| crystal | space group | method | result |
|---|---|---|---|
| Nd2CuO4 | Cmce | DFT-r2SCAN | Neel temperature without 4f moments 242 K; mean field temperature without 4f moments 449 K; Curie Weiss temperature without 4f moments -207 K; magnon bandwidth 460 meV; fastest magnon speed 160 km/s |
| double perovskite Sm2MgIrO6 | - | DFT-r2SCAN | Neel temperature without 4f moments 18 K; mean field temperature without 4f moments 24 K; Curie Weiss temperature without 4f moments 8.2 K; magnon bandwidth 21 meV; fastest magnon speed 5.0 km/s; slowest magnon speed 2.1 km/s |